First-principles data

Formula & Symmetry & Functional & Mean atomic volume [Å3/atom] \\
\hline
Zn₂GeAs₃ & No. 9 & r2SCAN & 22 \\